Computed values

r²SCAN+rVV10 gives Te3Se (Im-3m) a modulus of rigidity (G) of 8.6 GPa, a Young's modulus (Y) of 24.7 GPa, a Poisson's ratio (μ) of 0.43, a mass density of 6.53 g/cc, a bulk modulus −V(∂P/∂V) of 62.0 GPa and a universal anisotropy index A^U of 13.